First-principles data

## Hf3SSe3Te2 (P3m1)
BEEF-vdW results
volume of the unit cell (Z = 1): 258.9 Å³

## orthorhombic VW<sub>3</sub> (Immm)
MACE-MPA-0 (machine-learned potential) results
unit-cell volume (8 atoms): 124.1 Å³

## orthorhombic KRbCl<sub>2</sub>F<sub>2</sub> (Cmcm)
HSE06 hybrid DFT results
unit cell volume: 585.6 Å³
number of formula units Z: 4

## CsTl2NbSe4 (I-42m)
AM05 results
volume of the unit cell: 550.6 Å³
number of formula units Z: 2